Computed values

Compound & Space group & Method & Result \\
\hline
MnNb2O6 & Pbcn & DFT (r2SCAN) & unit cell volume 420.8 Å³; number of atoms in the cell 36 \\
Mg5Pb & R32 & EAM (force field) & unit cell volume (hexagonal axes) 425.9 Å³; number of atoms in the cell 18; volume per atom 23.66 Å³ \\
W$_{2}$MoO$_{9}$ & No. 123 & MACE-MPA-0 (machine-learned potential) & unit cell volume 172.3 Å³; number of formula units Z 1 \\
aluminium telluride & No. 164 & PBE+D3(BJ) & unit cell volume 133.1 Å³; number of atoms in the cell 5; volume per atom 26.61 Å³ \\
LaPd$_{4}$Zn$_{2}$ & No. 139 & PET-OMat-S (machine-learned potential) & unit cell volume (Z = 2) 246.7 Å³ \\
Ce$_{5}$Si$_{3}$ & No. 140 & DFT (r2SCAN) & unit cell volume 799.7 Å³; number of formula units Z 4; volume per atom 24.99 Å³ \\
Ti$_{6}$V$_{2}$FePt$_{3}$N$_{3}$ & No. 12 & MACE-MPA-0 (machine-learned potential) & unit cell volume (Z = 2) 387.6 Å³ \\
AsTeI & No. 186 & vdW-DF3-opt2 & unit cell volume (6 atoms) 189.1 Å³ \\
PbSnBeSe$_{3}$ & No. 11 & SevenNet-0 (machine-learned potential) & unit cell volume 330.7 Å³; number of atoms in the cell 12 \\
WAg & No. 65 & optB88-vdW & unit cell volume 66.73 Å³; number of atoms in the cell 4 \\
Mg$_{2}$HfZn$_{3}$ & No. 123 & DFT (r2SCAN) & unit cell volume 103.7 Å³; number of formula units Z 1 \\
NaAgBr2 & R-3m & TM & unit cell volume (hexagonal axes) 292.5 Å³; number of atoms in the cell 12 \\
hexagonal cadmium selenide & - & DFT (PBEsol) & unit cell volume 113.0 Å³; number of formula units Z 2 \\
Sr$_{7}$CuRu$_{8}$F$_{48}$ & No. 1 & DFT (r2SCAN) & unit cell volume (64 atoms) 852.5 Å³ \\
MgO & Fm-3m & WC & unit cell volume (8 atoms) 75.10 Å³ \\
ScAsS$_{2}$ & No. 1 & hybrid DFT (HSE06) & unit cell volume (8 atoms) 193.0 Å³ \\